DFT results

We ran r2SCAN+rVV10 shifted to the HSE06 gap on monoclinic C10H6N2O6Re2 in P2_1/m and found that its zero-frequency electronic refractive index is 2.04, its high-frequency relative permittivity is 4.15, its refractive index at 589 nm is 2.17, its long-wavelength refractive-index anisotropy is 0.255, its birefringence Δn at 589 nm is 0.376 and its Abbe number is 7.5.
We ran r²SCAN on tetragonal Mn-Ag-Zn-In compound MnAgZnIn in P4mm (-2.25% uniaxial strain parallel to [110]) and found that its lowest zone-center optical phonon frequency (negative if imaginary) is 72.26 1/cm.